MgHg2Se3 [Cmc21]
functional: GGA-PBEsol
frequency of the lowest Γ-point optical mode (negative values denote imaginary frequencies): 22.37 cm-1
average κL at 300 K: 0.710 W m⁻¹ K⁻¹
average lattice thermal conductivity of the isotopically pure crystal at 300 K: 0.712 W m⁻¹ K⁻¹

2H-MoTe₂, uniaxially strained by -0.5% along [11-20]
functional: r²SCAN+rVV10
frequency of the lowest Γ-point optical mode (negative values denote imaginary frequencies): 23.54 cm-1

CaRh₂GaSi [I4mm], at 5 gigapascals
functional: PET-OMat-S (machine-learned potential)
frequency of the lowest Γ-point optical mode (negative values denote imaginary frequencies): 153.5 cm-1

L12 VPt₃, uniaxially strained by -1.5% along [001]
functional: r²SCAN
frequency of the lowest Γ-point optical mode (negative values denote imaginary frequencies): 111.6 cm-1

SnGe [Imm2], +3.38% shear strain between [010] and [100]
functional: SOGGA
frequency of the lowest Γ-point optical mode (negative values denote imaginary frequencies): 27.75 cm-1

Ag₂GeS₂Te [Cmc2₁], shear strain of +4.5% between the [010] and [001] directions
functional: LDA
frequency of the lowest Γ-point optical mode (negative values denote imaginary frequencies): 22.08 cm-1

SnSi3 [P3m1], -3% uniaxial strain along [0001]
functional: GGA-PBEsol
frequency of the lowest Γ-point optical mode (negative values denote imaginary frequencies): 50.73 cm-1
average κL at 300 K: 38.30 W m⁻¹ K⁻¹
in-plane (⊥ c) lattice thermal conductivity at 300 K: 46.30 W m⁻¹ K⁻¹
c-axis lattice thermal conductivity at 300 K: 22.30 W m⁻¹ K⁻¹
average lattice thermal conductivity of the isotopically pure crystal at 300 K: 42.28 W m⁻¹ K⁻¹

YZrCu₂ [Amm2]
functional: PET-MAD-S 1.6 (machine-learned potential)
frequency of the lowest Γ-point optical mode (negative values denote imaginary frequencies): 124.8 cm-1

LiZnP [P6₃mc]
functional: GGA-PBEsol
frequency of the lowest Γ-point optical mode (negative values denote imaginary frequencies): 117.0 cm-1

HfZrS4 [P2/m], -3% uniaxial strain along [010]
functional: r²SCAN+D3(BJ)
frequency of the lowest Γ-point optical mode (negative values denote imaginary frequencies): 21.12 cm-1

PdAu₂Sn₄ [R-3m]
functional: r²SCAN
frequency of the lowest Γ-point optical mode (negative values denote imaginary frequencies): 19.79 cm-1

Ba₂SrAs₂ [P-3m1], +0.75% equibiaxial strain in (0001)
functional: LDA
frequency of the lowest Γ-point optical mode (negative values denote imaginary frequencies): 71.40 cm-1

PbMoF₆ [R-3m], same cell size and shape as BaMoF₆
functional: r²SCAN
remark: doubtful: the run may have ended in a false, metastable or unconverged electronic or spin state
frequency of the lowest Γ-point optical mode (negative values denote imaginary frequencies): -752.2 cm-1

WSnS₂Se₂ [R3m]
functional: rVV10
frequency of the lowest Γ-point optical mode (negative values denote imaginary frequencies): 20.30 cm-1

In₂Al₂P₃As [P-4m2], same cell size and shape as In₂Ga₂P₃As
functional: HSE12s
frequency of the lowest Γ-point optical mode (negative values denote imaginary frequencies): 57.34 cm-1

MgZrCo [Cmcm]
functional: HSE
frequency of the lowest Γ-point optical mode (negative values denote imaginary frequencies): 100.7 cm-1

AgCdGaSe₃ [Cm]
functional: r²SCAN
frequency of the lowest Γ-point optical mode (negative values denote imaginary frequencies): 27.39 cm-1

Na2CaZnF6 [Fm-3m]
functional: GGA-PBEsol
frequency of the lowest Γ-point optical mode (negative values denote imaginary frequencies): -132.4 cm-1
orientationally averaged electronic relative permittivity εr,∞: 2.103
direction-averaged n(0): 1.450
optical anisotropy Δn (ne − no): 0.000

Zn4SnTe5 [R-3m]
functional: GGA-PBEsol
frequency of the lowest Γ-point optical mode (negative values denote imaginary frequencies): 26.20 cm-1

Sc₂ZnGeO₆ [R3]
functional: rigid-ion Morse (force field)
frequency of the lowest Γ-point optical mode (negative values denote imaginary frequencies): 141.5 cm-1

CuNiSn₄ [P4/mmm]
functional: HSE
frequency of the lowest Γ-point optical mode (negative values denote imaginary frequencies): 64.64 cm-1

LuInSe₂ [Cm]
functional: r²SCAN
frequency of the lowest Γ-point optical mode (negative values denote imaginary frequencies): 37.76 cm-1

TiRhAg [C2/c]
functional: HSE
frequency of the lowest Γ-point optical mode (negative values denote imaginary frequencies): 69.18 cm-1

RbLi₂F₃ [Immm]
functional: r²SCAN
frequency of the lowest Γ-point optical mode (negative values denote imaginary frequencies): 110.5 cm-1
orientationally averaged electronic relative permittivity εr,∞: 2.090
direction-averaged n(0): 1.446

Rb₂TeBr₄I₂ [I4/m]
functional: GGA-PBEsol
frequency of the lowest Γ-point optical mode (negative values denote imaginary frequencies): 22.21 cm-1
orientationally averaged electronic relative permittivity εr,∞: 4.599
direction-averaged n(0): 2.145
optical anisotropy Δn (ne − no): 0.206

CaCu₂In [Fm-3m]
functional: PET-OMAD-S (machine-learned potential)
frequency of the lowest Γ-point optical mode (negative values denote imaginary frequencies): 77.93 cm-1

Ga₄B₂As₃Sb₃ [P3m1], +1% equibiaxial strain in (0001)
functional: GGA-PBEsol
frequency of the lowest Γ-point optical mode (negative values denote imaginary frequencies): 31.52 cm-1

Ca₂Zn₃Se₄Te [R3m]
functional: GGA-PBEsol
frequency of the lowest Γ-point optical mode (negative values denote imaginary frequencies): -28.46 cm-1

LiLaTe₂ [P3m1]
functional: GGA-PBEsol
frequency of the lowest Γ-point optical mode (negative values denote imaginary frequencies): 74.89 cm-1
orientationally averaged electronic relative permittivity εr,∞: 7.106
direction-averaged n(0): 2.666

LaFCl2 [C2/c]
functional: SevenNet-0 (machine-learned potential)
frequency of the lowest Γ-point optical mode (negative values denote imaginary frequencies): 56.45 cm-1

RuB2 [Pmmn]
functional: r²SCAN
frequency of the lowest Γ-point optical mode (negative values denote imaginary frequencies): 138.4 cm-1

Al [P6/mmm]
functional: GGA-PBEsol
frequency of the lowest Γ-point optical mode (negative values denote imaginary frequencies): -78.20 cm-1